BaSn3 [R-3m]
functional: r²SCAN
Ba 5p orbital occupancy per atom: 6.0
occupied Ba 5p band center relative to the Fermi level: -13.94 eV
Sn 5s orbital occupancy per atom: 1.7
occupied Sn 5s band center relative to the Fermi level: -6.85 eV
Sn 5p orbital occupancy per atom: 2.7
occupied Sn 5p band center relative to the Fermi level: -2.58 eV

NiRh2Ir8 [C2/m]
functional: r²SCAN
Ni 3d orbital occupancy per atom: 8.8
occupied Ni 3d band center relative to the Fermi level: -2.12 eV
Rh 4d orbital occupancy per atom: 8.2
occupied Rh 4d band center relative to the Fermi level: -3.44 eV
Ir 5d orbital occupancy per atom: 7.8
occupied Ir 5d band center relative to the Fermi level: -3.89 eV

TiTaC2 [P4/mmm]
functional: PBEsol
remark: doubtful
DOS within ~0.4 eV of EF: 0.265 states/eV per atom

Ba4Zr3O10 [I4/mmm]
functional: r²SCAN
effective mass of holes in the a–b plane: 3.5 m_0
mh* (∥ c): 5.9 m_0